## orthorhombic SeO2 in Fdd2
DFT (r2SCAN) results
one-third of the trace of the high-frequency dielectric tensor: 4.674
zero-frequency electronic refractive index (directional average): 2.162
experimental value: SeO2 (P42/mbc): refractive index 1.76 (at 589 nm)

## tetragonal LuSb2O4Cl in P4/mmm
DFT (PBEsol) results
remark: doubtful
one-third of the trace of the high-frequency dielectric tensor: 6.346
zero-frequency electronic refractive index (directional average): 2.519

## BeTe in F-43m
DFT-LDA results
one-third of the trace of the high-frequency dielectric tensor: 7.493
zero-frequency electronic refractive index (directional average): 2.737
birefringence n_∥ − n_⊥ relative to the optic axis: 0.000
experimental value: electronic permittivity 7 (zinc blende, 298 K, infrared reflection), refractive index 2.65 (at 589 nm)

## tetragonal CaWO4
DFT (PBEsol) results
one-third of the trace of the high-frequency dielectric tensor: 3.929
zero-frequency electronic refractive index (directional average): 1.982
birefringence n_∥ − n_⊥ relative to the optic axis: 0.021
experimental value: electronic permittivity 3.4 (in the basal plane), refractive index 1.94 (at 420 nm), size of the birefringence 0.016 (scheelite, at 589 nm, natural)

## monoclinic KNaHOCl in Pm
DFT (r2SCAN) results
one-third of the trace of the high-frequency dielectric tensor: 2.307
zero-frequency electronic refractive index (directional average): 1.519